DFT results

Crystal	Space group	Method	Result
SrCa2SnN	P4/mmm	r²SCAN+rVV10	field gradient Vzz (Sr) -14.0 ×10²¹ V/m²; field gradient's asymmetry (Sr) 0.00; quadrupole coupling size (Sr) 104 MHz; highest NQR line (Sr) 17.3 MHz; field gradient Vzz (Ca) -8.92 ×10²¹ V/m²; field gradient's asymmetry (Ca) 0.05
ScPd3Sn	Cmcm	DFT (r2SCAN)	field gradient Vzz (Sc) -0.14 ×10²¹ V/m²; field gradient's asymmetry (Sc) 0.36; quadrupole coupling size (Sc) 0.723 MHz; highest NQR line (Sc) 0.153 MHz; field gradient Vzz (Sn) 2.31 ×10²¹ V/m²; field gradient's asymmetry (Sn) 0.59
ScAu2Al4	Pnma	DFT (r2SCAN)	field gradient Vzz (Sc) 2.55 ×10²¹ V/m²; field gradient's asymmetry (Sc) 0.14; quadrupole coupling size (Sc) 13.6 MHz; highest NQR line (Sc) 2.90 MHz
TcRu	P-6m2	DFT (r2SCAN)	field gradient Vzz (Tc) -1.24 ×10²¹ V/m²; field gradient's asymmetry (Tc) 0.00; quadrupole coupling size (Tc) 3.87 MHz; highest NQR line (Tc) 0.645 MHz; field gradient Vzz (Ru) -2.36 ×10²¹ V/m²; field gradient's asymmetry (Ru) 0.00
FeIr5	P2/m	DFT (r2SCAN)	field gradient Vzz (Fe) -1.93 ×10²¹ V/m²
La2RhSe	Cmcm	r²SCAN+rVV10	field gradient Vzz (Rh) -3.09 ×10²¹ V/m²; field gradient's asymmetry (Rh) 0.32; field gradient Vzz (Se) -1.43 ×10²¹ V/m²; field gradient's asymmetry (Se) 0.98
C14H10Ag2N2O9	C2/c	r²SCAN+rVV10	field gradient Vzz (N) -2.39 ×10²¹ V/m²; field gradient's asymmetry (N) 0.07; quadrupole coupling size (N) 1.18 MHz; highest NQR line (N) 0.907 MHz
Sr3RhSn3	C2/m	DFT (r2SCAN)	field gradient Vzz (Rh) 5.14 ×10²¹ V/m²; field gradient's asymmetry (Rh) 0.44
TiNbV	P4/nmm	DFT (r2SCAN)	field gradient Vzz (Ti) -1.66 ×10²¹ V/m²; field gradient's asymmetry (Ti) 0.00; quadrupole coupling size (Ti) 9.90 MHz; highest NQR line (Ti) 2.12 MHz; field gradient Vzz (Nb) -0.23 ×10²¹ V/m²; field gradient's asymmetry (Nb) 0.00
Ta4Fe4Si7	I4/mmm	DFT (r2SCAN)	field gradient Vzz (Fe) -2.41 ×10²¹ V/m²; field gradient's asymmetry (Fe) 0.61
Ba3Pd2Pt7	R-3m	DFT (r2SCAN)	field gradient Vzz (Pd) -7.30 ×10²¹ V/m²; field gradient's asymmetry (Pd) 0.00; quadrupole coupling size (Pd) 117 MHz; highest NQR line (Pd) 35.0 MHz
Zn6Ga2Al	C2/m	DFT (r2SCAN)	field gradient Vzz (Ga) 5.37 ×10²¹ V/m²; field gradient's asymmetry (Ga) 0.94; quadrupole coupling size (Ga) 22.2 MHz; highest NQR line (Ga) 12.6 MHz; field gradient Vzz (Al) -1.50 ×10²¹ V/m²; field gradient's asymmetry (Al) 0.25
Sr2ScPaS6	P21/c	r²SCAN+rVV10	field gradient Vzz (Sr) -3.19 ×10²¹ V/m²; field gradient's asymmetry (Sr) 0.26; quadrupole coupling size (Sr) 23.6 MHz; highest NQR line (Sr) 3.91 MHz; field gradient Vzz (Sc) 0.88 ×10²¹ V/m²; field gradient's asymmetry (Sc) 0.22
Rb3Y2NpTe6	C2/m	r²SCAN+rVV10	field gradient Vzz (Y) 0.22 ×10²¹ V/m²; field gradient's asymmetry (Y) 0.40
Mg4Ag5Ga2	P2/m	DFT (r2SCAN)	field gradient Vzz (Ga) 6.79 ×10²¹ V/m²; field gradient's asymmetry (Ga) 0.15; quadrupole coupling size (Ga) 28.1 MHz; highest NQR line (Ga) 14.1 MHz
TlCuMnCl5	C2/c	r²SCAN+U+rVV10	field gradient Vzz (Tl) 9.47 ×10²¹ V/m²; field gradient's asymmetry (Tl) 0.03; field gradient Vzz (Cu) -14.3 ×10²¹ V/m²; field gradient's asymmetry (Cu) 0.00; quadrupole coupling size (Cu) 76.1 MHz; highest NQR line (Cu) 38.1 MHz
Rh3Pt8Cu2	P-1	DFT (r2SCAN)	field gradient Vzz (Cu) 0.51 ×10²¹ V/m²; field gradient's asymmetry (Cu) 0.56; quadrupole coupling size (Cu) 2.69 MHz; highest NQR line (Cu) 1.41 MHz
Sr3TiVO7	I4mm	r²SCAN+U	field gradient Vzz (Ti) -0.40 ×10²¹ V/m²; field gradient's asymmetry (Ti) 0.00; quadrupole coupling size (Ti) 2.38 MHz; highest NQR line (Ti) 0.509 MHz; field gradient Vzz (V) 6.15 ×10²¹ V/m²; field gradient's asymmetry (V) 0.00
Cs4NaCr3Br12	Im-3m	r²SCAN+U+rVV10	field gradient Vzz (Cs) 0.27 ×10²¹ V/m²; field gradient's asymmetry (Cs) 0.00; quadrupole coupling size (Cs) 0.022 MHz; highest NQR line (Cs) 0.005 MHz; field gradient Vzz (Na) 0.00 ×10²¹ V/m²; field gradient Vzz (Cr) 2.18 ×10²¹ V/m²
RbSnP2S7	C2	r²SCAN+rVV10	field gradient Vzz (P) 3.41 ×10²¹ V/m²; field gradient's asymmetry (P) 0.31
Zr2Mn5B4	Fmmm	DFT (r2SCAN)	field gradient Vzz (Zr) -2.84 ×10²¹ V/m²; field gradient's asymmetry (Zr) 0.51; quadrupole coupling size (Zr) 12.1 MHz; highest NQR line (Zr) 3.47 MHz; field gradient Vzz (B) 1.33 ×10²¹ V/m²; field gradient's asymmetry (B) 0.90
Mg2MnMoO6	P1	r²SCAN+U	field gradient Vzz (Mn) 1.18 ×10²¹ V/m²; field gradient's asymmetry (Mn) 0.99; quadrupole coupling size (Mn) 9.45 MHz; highest NQR line (Mn) 2.50 MHz; field gradient Vzz (Mo) -2.38 ×10²¹ V/m²; field gradient's asymmetry (Mo) 0.85
GaVI4	P2/m	r²SCAN+U+rVV10	field gradient Vzz (Ga) -0.65 ×10²¹ V/m²; field gradient's asymmetry (Ga) 0.50; quadrupole coupling size (Ga) 2.70 MHz; highest NQR line (Ga) 1.40 MHz; field gradient Vzz (V) 0.43 ×10²¹ V/m²; field gradient's asymmetry (V) 0.36
GeH2I2	C2/m	r²SCAN+rVV10	field gradient Vzz (Ge) 0.36 ×10²¹ V/m²; field gradient's asymmetry (Ge) 0.11; quadrupole coupling size (Ge) 1.68 MHz; highest NQR line (Ge) 0.280 MHz; field gradient Vzz (H) 3.25 ×10²¹ V/m²; field gradient's asymmetry (H) 0.00